Calculated properties

crystal & space group & theory & result \\
\hline
NaAlTe$_{2}$ & I4/mcm, #140 & SCAN+rVV10 & volume 29 Å³ per atom \\
Ba$_{5}$Mg$_{4}$Ag & P4/mmm, #123 & r2SCAN & states at the Fermi level 0.90 per eV per atom \\